DFT results

At the r2SCAN+rVV10 level, Ba3Zn (space group Cmcm) shows a saturation magnetic polarisation Js of 0.045 T and a spin polarization at the Fermi level of 23 %.